Formula & Symmetry & Functional & Volume [Å³ per atom] \\
\hline
Pt$_{2}$AuBi$_{2}$Te$_{2}$ & No. 160 & DFT-LDA & 23.9 \\